Simulation summary

Compound	Symmetry	Method	Result
CuLaSe2	No. 10	r2SCAN+rVV10	root mean square displacement (RMSD) of Se along the crystallographic a axis at 298 K 0.095 Å; RMS atomic displacement (Se, b axis, 298 K) 0.098 Å; root-mean-square displacement of selenium along the c axis at 298 K 0.103 Å
CMgO3	No. 150	r2SCAN	root-mean-square displacement of magnesium along the c axis at 298 K 0.082 Å; r.m.s. amplitude of thermal vibration of Mg transverse to the c-axis at T = 298 K 0.076 Å; root-mean-square displacement of carbon along the c axis at 298 K 0.075 Å; r.m.s. amplitude of thermal vibration of C transverse to the c-axis at T = 298 K 0.069 Å; root-mean-square displacement of oxygen along the c axis at 298 K 0.096 Å; r.m.s. amplitude of thermal vibration of O transverse to the c-axis at T = 298 K 0.077 Å
InK3P2	No. 72	r2SCAN+rVV10	root mean square displacement (RMSD) of P along the crystallographic a axis at 298 K 0.128 Å; RMS atomic displacement (P, b axis, 298 K) 0.134 Å; root-mean-square displacement of phosphorus along the c axis at 298 K 0.123 Å
Au4Cr	No. 87	r2SCAN	root-mean-square displacement of chromium along the c axis at 298 K 0.091 Å; r.m.s. amplitude of thermal vibration of Cr transverse to the c-axis at T = 298 K 0.092 Å; root-mean-square displacement of gold along the c axis at 298 K 0.092 Å; r.m.s. amplitude of thermal vibration of Au transverse to the c-axis at T = 298 K 0.092 Å
AlGaO6Te	No. 102	r2SCAN	root-mean-square displacement of gallium along the c axis at 298 K 0.049 Å; r.m.s. amplitude of thermal vibration of Ga transverse to the c-axis at T = 298 K 0.060 Å; root-mean-square displacement of aluminum along the c axis at 298 K 0.051 Å; r.m.s. amplitude of thermal vibration of Al transverse to the c-axis at T = 298 K 0.060 Å; root-mean-square displacement of tellurium along the c axis at 298 K 0.041 Å; r.m.s. amplitude of thermal vibration of Te transverse to the c-axis at T = 298 K 0.047 Å
BrK3Mo2O7	No. 194	r2SCAN	root-mean-square displacement of bromine along the c axis at 298 K 0.141 Å; r.m.s. amplitude of thermal vibration of Br transverse to the c-axis at T = 298 K 0.201 Å
LiCaVO4	Cmcm	r2SCAN	root mean square displacement (RMSD) of Li along the crystallographic a axis at 298 K 0.153 Å; RMS atomic displacement (Li, b axis, 298 K) 0.110 Å; root-mean-square displacement of lithium along the c axis at 298 K 0.126 Å; root mean square displacement (RMSD) of Ca along the crystallographic a axis at 298 K 0.092 Å; RMS atomic displacement (Ca, b axis, 298 K) 0.094 Å; root-mean-square displacement of calcium along the c axis at 298 K 0.077 Å
B2CaO6Ti	No. 148	r2SCAN	root-mean-square displacement of oxygen along the c axis at 298 K 0.095 Å; r.m.s. amplitude of thermal vibration of O transverse to the c-axis at T = 298 K 0.076 Å